## Cu14AuAs in No. 38
r²SCAN results
occupation n_3d per Cu atom: 9.8
Cu 3d-band center vs. EF (occupied states): -2.94 eV
occupation n_5d per Au atom: 9.6
Au 5d-band center vs. EF (occupied states): -5.61 eV
occupation n_4s per As atom: 1.8
As 4s-band center vs. EF (occupied states): -11.61 eV

## Li7H5O in Cmcm
r²SCAN results
occupation n_2p per O atom: 5.5
normalized first moment of the occupied O 2p projected density of states about the VBM: -1.32 eV
occupation n_1s per H atom: 1.6
normalized first moment of the occupied H 1s projected density of states about the VBM: -2.02 eV

## La3InSe2 in Immm
r2SCAN+rVV10 results
occupation n_5d per La atom: 2.1
La 5d-band center vs. EF (occupied states): -2.43 eV
occupation n_4f per La atom: 0.1
La 4f-band center vs. EF (occupied states): -2.03 eV
occupation n_5s per In atom: 1.2
In 5s-band center vs. EF (occupied states): -5.03 eV

## Y2S3 in No. 206
r2SCAN+rVV10 results
occupation n_4d per Y atom: 1.7
occupation n_3p per S atom: 4.8
normalized first moment of the occupied S 3p projected density of states about the VBM: -1.72 eV

## K3AgTe4 in No. 71
r2SCAN+rVV10 results
occupation n_5p per Te atom: 4.7
Te 5p-band center vs. EF (occupied states): -2.15 eV

## Sr2(SO3)(SO4) in Cm
r²SCAN results
occupation n_3p per S atom: 1.6
normalized first moment of the occupied S 3p projected density of states about the VBM: -5.95 eV
occupation n_2p per O atom: 5.0
normalized first moment of the occupied O 2p projected density of states about the VBM: -3.56 eV

## Au8Zn3In2 in No. 65
r²SCAN results
occupation n_5p per In atom: 2.3
In 5p-band center vs. EF (occupied states): -3.60 eV

## C10H28ClN5O11S in No. 5
r2SCAN+rVV10 results
occupation n_2p per N atom: 3.5
normalized first moment of the occupied N 2p projected density of states about the VBM: -7.20 eV
occupation n_3p per S atom: 1.2
normalized first moment of the occupied S 3p projected density of states about the VBM: -5.89 eV
occupation n_3p per Cl atom: 5.7
normalized first moment of the occupied Cl 3p projected density of states about the VBM: -0.61 eV

## ScPtSi2 in No. 62
r²SCAN results
occupation n_3d per Sc atom: 1.9
Sc 3d-band center vs. EF (occupied states): -2.17 eV
occupation n_5d per Pt atom: 8.9
Pt 5d-band center vs. EF (occupied states): -4.61 eV
occupation n_3p per Si atom: 2.9
Si 3p-band center vs. EF (occupied states): -3.52 eV

## Rh2RuO6 in No. 136
r²SCAN results
occupation n_4d per Rh atom: 7.0
Rh 4d-band center vs. EF (occupied states): -3.36 eV
occupation n_4d per Ru atom: 5.8
Ru 4d-band center vs. EF (occupied states): -3.69 eV
occupation n_2p per O atom: 4.8
O 2p-band center vs. EF (occupied states): -4.71 eV

## Y6Cu2In in No. 71
r²SCAN results
occupation n_4d per Y atom: 2.0
Y 4d-band center vs. EF (occupied states): -1.34 eV
occupation n_3d per Cu atom: 9.7
Cu 3d-band center vs. EF (occupied states): -3.36 eV
occupation n_5s per In atom: 1.2
In 5s-band center vs. EF (occupied states): -5.72 eV

## YBiPdSe3 in No. 63
r2SCAN+rVV10 results
occupation n_4d per Y atom: 1.9
occupation n_6s per Bi atom: 1.9
Bi 6s-band center vs. EF (occupied states): -11.31 eV
occupation n_6p per Bi atom: 2.4
occupation n_4d per Pd atom: 9.1
Pd 4d-band center vs. EF (occupied states): -3.46 eV